rubidium cadmium indium chloride (RbCdInCl6) (space group P312) by r2SCAN meta-GGA => conventional cell volume (9 atoms) 283.7 Å³